Cu4As (space group I4/m), (110) surface, 4.1 Å film by DFT (LDA) (remark: doubtful: it includes the strain energy of another functional's geometry) → surface energy γ 1.89 J m⁻²
Na2PSeS2 (space group C2/m, No. 12) by DFT (r2SCAN) → b-axis electron effective mass 0.51 m_e, m_e* (6° from [101]) 0.55 m_e, effective electron mass m*_e (∥ [10−1]) 1.3 m_e